Bi2Pd7La (space group #139); r²SCAN; avg. Im ε_inter for λ from 800 to 2500 nm: 35